SevenNet-0 (machine-learned potential) gives orthorhombic lead hafnium sulfide (PbHfS3) in Pnma, no. 62 a unit-cell volume (Z = 4) of 499.8 Å³.
DFT-PBE gives fcc Pt a cell volume of 62.46 Å³, a number of atoms in the cell of 4 and a volume per atom of 15.62 Å³.
DFT (r2SCAN) predicts that tetragonal potassium lithium silver selenide (K2LiAgSe2) in P-4m2, no. 115 has a conventional cell volume of 152.1 Å³, a number of formula units Z of 1 and a volume per atom of 25.36 Å³.
PET-OMat-S (machine-learned potential) predicts that monoclinic tantalum niobium molybdenum carbide (Ta4Nb3MoC6) in Pm, no. 6 has a unit cell volume (Z = 1) of 173.2 Å³.
PBE+D3(BJ) predicts that rhombohedral indium gallium sulfide (InGaS2) in R3m, no. 160 has a cell volume (hexagonal axes) of 283.8 Å³ and a number of formula units Z of 3.
PBE0 predicts that orthorhombic LaScO3 has a volume of the conventional unit cell of 265.0 Å³ and a number of atoms in the cell of 20.
PBE0+SOC predicts that rhombohedral Ga7Sb5As2 in R3m, no. 160 has a conventional cell volume (hexagonal axes, Z = 3) of 1138 Å³ and a volume per atom of 27.09 Å³.
PET-OMAD-S (machine-learned potential) predicts that hexagonal sodium lutetium telluride (NaLuTe2) in P-6m2, no. 187 has a unit cell volume of 469.7 Å³ and a number of formula units Z of 4.
DFT-PBE gives orthorhombic titanium zirconium silicide (Ti3ZrSi4) in Pmmm, no. 47 a cell volume of 124.7 Å³, a number of formula units Z of 1 and a volume per atom of 15.59 Å³.
MACE-MPA-0 (machine-learned potential) predicts that trigonal intermetallic MoIr in P-3m1, no. 164 has a unit-cell volume (4 atoms) of 59.61 Å³.
DFT (r2SCAN) gives orthorhombic BaSr2InGaSn2 in Imm2, no. 44 a conventional cell volume (Z = 2) of 477.5 Å³.
SevenNet-l3i5 (machine-learned potential) predicts that K3H2F in Immm has a unit-cell volume of 260.3 Å³ and a number of formula units Z of 2.
revPBE+D3(BJ) gives LiIn in Pm-3m a unit cell volume of 36.03 Å³ and a number of atoms in the cell of 2.
RPBE predicts that cubic perovskite TlMnCl3 in Pm-3m, no. 221 has a conventional cell volume of 137.8 Å³ and a number of formula units Z of 1.
PET-OMat-S (machine-learned potential) gives orthorhombic gallium aluminum arsenide (Ga5AlAs6) in C222, no. 21 a unit-cell volume of 570.5 Å³ and a number of formula units Z of 2.
DFT (r2SCAN) predicts that cubic lithium vanadium ruthenium silicide (LiVRuSi) in F-43m, no. 216 has a unit cell volume (16 atoms) of 197.3 Å³.